DFT results

1. DyCuGe in P63mc, electrons: r²SCAN with spin–orbit coupling (remark: The undoped crystal's own electrons and holes change the coefficient by 10 μV/K or more up to 10²¹ per cm³ at 300 K, up to 10²¹ at 600 K and up to 10²¹ at 900 K, and the second set's often at heavier doping and lower temperature too. Those values hang on the overlap, and on giving electrons and holes the same relaxation time. r2SCAN can close a real gap. In the DFT code and without spin-orbit coupling, HSE06 gives these bands no gap) thermoelectric power at room temperature and a carrier density of 1e+18 cm⁻³ -17 μV K⁻¹, thermoelectric power at room temperature and a carrier density of 1e+19 cm⁻³ -17 μV K⁻¹, thermoelectric power at room temperature and a carrier density of 1e+20 cm⁻³ -18 μV K⁻¹, thermoelectric power at room temperature and a carrier density of 1e+21 cm⁻³ -17 μV K⁻¹
2. rock salt gallium nitride in #225, electrons: HSE06 with spin–orbit coupling thermoelectric power at room temperature and a carrier density of 1e+18 cm⁻³ -413 μV K⁻¹, thermoelectric power at room temperature and a carrier density of 1e+19 cm⁻³ -222 μV K⁻¹, thermoelectric power at room temperature and a carrier density of 1e+20 cm⁻³ -72 μV K⁻¹
3. ZnGa2SiAs4 in I-42m, holes: r²SCAN with spin–orbit coupling thermoelectric power at room temperature and a carrier density of 1e+18 cm⁻³ 435 μV K⁻¹, thermoelectric power at room temperature and a carrier density of 1e+19 cm⁻³ 251 μV K⁻¹, thermoelectric power at room temperature and a carrier density of 1e+20 cm⁻³ 109 μV K⁻¹, thermoelectric power at room temperature and a carrier density of 1e+21 cm⁻³ 41 μV K⁻¹
4. Ca₃MoO₆ (calcium molybdenum oxide) in #14, holes: HSE06 with spin–orbit coupling (remark: The holes are so heavy that they may hop rather than move in bands, which the calculation assumes) thermoelectric power at room temperature and a carrier density of 1e+18 cm⁻³ 782 μV K⁻¹, thermoelectric power at room temperature and a carrier density of 1e+19 cm⁻³ 584 μV K⁻¹, thermoelectric power at room temperature and a carrier density of 1e+20 cm⁻³ 386 μV K⁻¹, thermoelectric power at room temperature and a carrier density of 1e+21 cm⁻³ 195 μV K⁻¹
5. Cu2HgSiSeS3 in Cm, holes: r²SCAN with spin–orbit coupling (remark: The undoped crystal's own electrons and holes change the coefficient by 10 μV/K or more up to 10¹⁸ per cm³ at 600 K and up to 10¹⁹ at 900 K, and the second set's often at heavier doping and lower temperature too. Those values, of which some even have their sign reversed, hang on the gap, and on giving electrons and holes the same relaxation time. r2SCAN usually makes a gap too narrow. HSE06 gives these bands a gap of 1.39 eV) thermoelectric power at room temperature and a carrier density of 1e+18 cm⁻³ 590 μV K⁻¹, thermoelectric power at room temperature and a carrier density of 1e+19 cm⁻³ 395 μV K⁻¹, thermoelectric power at room temperature and a carrier density of 1e+20 cm⁻³ 225 μV K⁻¹, thermoelectric power at room temperature and a carrier density of 1e+21 cm⁻³ 107 μV K⁻¹
6. α-cristobalite aluminum phosphate, holes: HSE06 with spin–orbit coupling thermoelectric power at room temperature and a carrier density of 1e+18 cm⁻³ 629 μV K⁻¹, thermoelectric power at room temperature and a carrier density of 1e+19 cm⁻³ 432 μV K⁻¹, thermoelectric power at room temperature and a carrier density of 1e+20 cm⁻³ 246 μV K⁻¹, thermoelectric power at room temperature and a carrier density of 1e+21 cm⁻³ 130 μV K⁻¹
7. CaRh₂B₂ (calcium rhodium boride) in #70, holes: r²SCAN with spin–orbit coupling (remark: The undoped crystal's own electrons and holes change the coefficient by 10 μV/K or more up to 10²¹ per cm³ at 300 K, up to 10²¹ at 600 K and up to 10²¹ at 900 K, and the second set's often at heavier doping and lower temperature too. Those values hang on the overlap, and on giving electrons and holes the same relaxation time. r2SCAN can close a real gap. HSE06 gives these bands no gap) thermoelectric power at room temperature and a carrier density of 1e+18 cm⁻³ 8 μV K⁻¹, thermoelectric power at room temperature and a carrier density of 1e+19 cm⁻³ 8 μV K⁻¹, thermoelectric power at room temperature and a carrier density of 1e+20 cm⁻³ 8 μV K⁻¹, thermoelectric power at room temperature and a carrier density of 1e+21 cm⁻³ 11 μV K⁻¹
8. scandium fluoride (ScF₃) in #221, holes: HSE06 with spin–orbit coupling thermoelectric power at room temperature and a carrier density of 1e+18 cm⁻³ 819 μV K⁻¹, thermoelectric power at room temperature and a carrier density of 1e+19 cm⁻³ 621 μV K⁻¹, thermoelectric power at room temperature and a carrier density of 1e+20 cm⁻³ 423 μV K⁻¹, thermoelectric power at room temperature and a carrier density of 1e+21 cm⁻³ 228 μV K⁻¹
9. Mg₆Ge₂Si in #71, holes: r²SCAN with spin–orbit coupling (remark: The undoped crystal's own electrons and holes change the coefficient by 10 μV/K or more up to 10¹⁹ per cm³ at 600 K and up to 10²⁰ at 900 K, and the second set's often at heavier doping and lower temperature too. Those values, of which some even have their sign reversed, hang on the gap, and on giving electrons and holes the same relaxation time. r2SCAN usually makes a gap too narrow. HSE06 gives these bands a gap of 0.47 eV) thermoelectric power at room temperature and a carrier density of 1e+18 cm⁻³ 524 μV K⁻¹, thermoelectric power at room temperature and a carrier density of 1e+19 cm⁻³ 330 μV K⁻¹, thermoelectric power at room temperature and a carrier density of 1e+20 cm⁻³ 159 μV K⁻¹, thermoelectric power at room temperature and a carrier density of 1e+21 cm⁻³ 47 μV K⁻¹
10. TiSe₅ (titanium selenide) in #63, electrons: r²SCAN with spin–orbit coupling (remark: The undoped crystal's own electrons and holes change the coefficient by 10 μV/K or more up to 10¹⁹ per cm³ at 300 K, up to 10²⁰ at 600 K and up to 10²⁰ at 900 K, and the second set's often at heavier doping and lower temperature too. Those values hang on the gap, and on giving electrons and holes the same relaxation time. r2SCAN usually makes a gap too narrow) thermoelectric power at room temperature and a carrier density of 1e+18 cm⁻³ -94 μV K⁻¹, thermoelectric power at room temperature and a carrier density of 1e+19 cm⁻³ -243 μV K⁻¹, thermoelectric power at room temperature and a carrier density of 1e+20 cm⁻³ -129 μV K⁻¹, thermoelectric power at room temperature and a carrier density of 1e+21 cm⁻³ -31 μV K⁻¹
11. Te₂SO₇ in #31, holes: r²SCAN with spin–orbit coupling thermoelectric power at room temperature and a carrier density of 1e+18 cm⁻³ 620 μV K⁻¹, thermoelectric power at room temperature and a carrier density of 1e+19 cm⁻³ 422 μV K⁻¹, thermoelectric power at room temperature and a carrier density of 1e+20 cm⁻³ 229 μV K⁻¹, thermoelectric power at room temperature and a carrier density of 1e+21 cm⁻³ 69 μV K⁻¹
12. K₂CuNbSe₄ (potassium copper niobium selenide) in #70, electrons: HSE06 with spin–orbit coupling thermoelectric power at room temperature and a carrier density of 1e+18 cm⁻³ -609 μV K⁻¹, thermoelectric power at room temperature and a carrier density of 1e+19 cm⁻³ -411 μV K⁻¹, thermoelectric power at room temperature and a carrier density of 1e+20 cm⁻³ -217 μV K⁻¹, thermoelectric power at room temperature and a carrier density of 1e+21 cm⁻³ -60 μV K⁻¹
13. CaCl2·6H2O in P321, electrons: HSE06 with spin–orbit coupling thermoelectric power at room temperature and a carrier density of 1e+18 cm⁻³ -393 μV K⁻¹, thermoelectric power at room temperature and a carrier density of 1e+19 cm⁻³ -203 μV K⁻¹, thermoelectric power at room temperature and a carrier density of 1e+20 cm⁻³ -64 μV K⁻¹
14. delafossite-type copper tantalum nitride, electrons: r²SCAN with spin–orbit coupling (remark: The undoped crystal's own electrons and holes change the coefficient by 10 μV/K or more up to 10¹⁸ per cm³ at 600 K and up to 10¹⁹ at 900 K, and the second set's often at heavier doping and lower temperature too. Those values hang on the gap, and on giving electrons and holes the same relaxation time. r2SCAN usually makes a gap too narrow. HSE06 gives these bands a gap of 1.45 eV) thermoelectric power at room temperature and a carrier density of 1e+18 cm⁻³ -570 μV K⁻¹, thermoelectric power at room temperature and a carrier density of 1e+19 cm⁻³ -375 μV K⁻¹, thermoelectric power at room temperature and a carrier density of 1e+20 cm⁻³ -196 μV K⁻¹, thermoelectric power at room temperature and a carrier density of 1e+21 cm⁻³ -55 μV K⁻¹
15. CaLaON in #123, holes: HSE06 with spin–orbit coupling thermoelectric power at room temperature and a carrier density of 1e+18 cm⁻³ 449 μV K⁻¹, thermoelectric power at room temperature and a carrier density of 1e+19 cm⁻³ 258 μV K⁻¹, thermoelectric power at room temperature and a carrier density of 1e+20 cm⁻³ 108 μV K⁻¹, thermoelectric power at room temperature and a carrier density of 1e+21 cm⁻³ 43 μV K⁻¹
16. BaTe₂O₆ in #63, holes: r²SCAN with spin–orbit coupling thermoelectric power at room temperature and a carrier density of 1e+18 cm⁻³ 680 μV K⁻¹, thermoelectric power at room temperature and a carrier density of 1e+19 cm⁻³ 482 μV K⁻¹, thermoelectric power at room temperature and a carrier density of 1e+20 cm⁻³ 285 μV K⁻¹, thermoelectric power at room temperature and a carrier density of 1e+21 cm⁻³ 114 μV K⁻¹